First-principles data

compound; space group; theory; remark; Pugh's ductility index (B/G); longitudinal elastic wave velocity (vl) [km/s]; shear sound velocity [km/s]; mean sound speed [km/s]; θD [K]; lower limit of lattice thermal conductivity [W/mK]
WNi5Cu2; I4/mmm; r2SCAN; metallic, and in good metals electrons carry most of the heat; 2.47; 5.53; 2.83; 3.18; 422; 1.2
GeIr₂Se₅; P2/m, No. 10; r2SCAN+rVV10; -; 1.58; 3.47; 2.03; 2.25; 242; 0.54
YRu₂As₂; I4/mmm, No. 139; r2SCAN; metallic, and in good metals electrons carry most of the heat; 2.11; 5.35; 2.88; 3.22; 370; 0.92
ordered K₀.₅Na₀.₅BeF₃; C2/c, No. 15; r2SCAN; -; 1.83; 5.42; 3.05; 3.39; 438; 1.2
BaIr4In6; I-42m; r2SCAN; metallic, and in good metals electrons carry most of the heat; 3.39; 3.79; 1.74; 1.97; 207; 0.51
cubic U₃Si; -; r2SCAN; metallic, and in good metals electrons carry most of the heat; 1.79; 3.90; 2.21; 2.45; 273; 0.65
WNi₆Zn; P4/mmm, No. 123; r2SCAN; metallic, and in good metals electrons carry most of the heat; 2.06; 5.82; 3.16; 3.53; 468; 1.3
ordered K₀.₅Li₀.₅NH₂; Pnma, No. 62; r2SCAN+rVV10; -; 1.82; 5.21; 2.93; 3.26; 460; 1.4
ordered Mg₀.₂Cd₀.₈Te; R3m, No. 160; r2SCAN+rVV10; -; 3.08; 3.33; 1.58; 1.78; 163; 0.34
Ca5Ag4Ga; P4/mmm; r2SCAN; metallic, and in good metals electrons carry most of the heat; 2.08; 3.78; 2.05; 2.29; 233; 0.51
La₄ZnSn₃; Pmm2, No. 25; r2SCAN; metallic, and in good metals electrons carry most of the heat; 1.82; 3.85; 2.17; 2.41; 228; 0.46
MgRh₂Sn₄; R-3m, No. 166; r2SCAN; metallic, and in good metals electrons carry most of the heat; 2.49; 4.03; 2.06; 2.31; 245; 0.58
CaFeNiGe₂; I-4m2, No. 119; r2SCAN; metallic, and in good metals electrons carry most of the heat; 1.84; 5.14; 2.88; 3.21; 372; 0.92
TmAl₃; Pm-3m, No. 221; r2SCAN; metallic, and in good metals electrons carry most of the heat; 1.19; 5.73; 3.61; 3.97; 448; 1.0
Ca2ZnN2; I4/mmm; r2SCAN; -; 1.81; 6.52; 3.68; 4.09; 484; 1.2
Sc₆SiTe₅; C2/m, No. 12; r2SCAN; metallic, and in good metals electrons carry most of the heat; 1.62; 4.57; 2.66; 2.95; 301; 0.65